Simulation summary

crystal; space group; theory; result
IrAl4; R-3m; r2SCAN+rVV10; unit cell volume (hexagonal axes, Z = 3) 227.8 Å³
orthorhombic LiMg₂MnO₄; Cmce; PBE; unit cell volume (Z = 4) 300.5 Å³
monoclinic MgPb₄SnSe₆; P2/m; PET-OMAD-S (machine-learned potential); "unit cell volume 320.8 Å³; number of formula units Z 1; volume per atom 26.73 Å³"
Ti4In3; P63/m; r2SCAN; "unit cell volume 265.7 Å³; number of formula units Z 2"
monoclinic MgY₂Zn₄; C2/m; HSE06; "unit cell volume 286.2 Å³; number of formula units Z 2"
Bi3ScO6; R-3; r2SCAN; "unit cell volume (hexagonal axes) 963.0 Å³; number of atoms in the cell 60"
chalcopyrite ZnGeP₂; -; PET-OMat-S+D3(BJ) (machine-learned potential); "unit cell volume 315.6 Å³; number of atoms in the cell 16"
monoclinic Na₂ZnHfO₄; C2/m; PBE; unit cell volume (Z = 2) 191.7 Å³